## CsCl-type TbMg(110) on a rhombohedral La4Ti3O12(10-14) substrate, fit 4
r2SCAN+rVV10 results
remark: this method failed a lab check: work of separation
interfacial work of separation: 1.82 J m-2

## SbSe in P-3m1
r2SCAN+rVV10 results
rms atomic displacement of antimony per Cartesian direction at 298 K: 0.144 angstrom
rms atomic displacement of selenium per Cartesian direction at 298 K: 0.122 angstrom

## Ni15Mn4Sb in P4/mmm, No. 123
r²SCAN results
volume per atom: 11.5 Å³/atom

## VTaAg6S8 in P-4m2, No. 115
r2SCAN and r2SCAN+rVV10 results
largest linear electro-optic coefficient: 0.26 pm/V
max. electro-optic FOM (n³r): 2.95 pm/V
maximum electro-optic figure of merit n³r/ε (ε along the field): 0.55 pm/V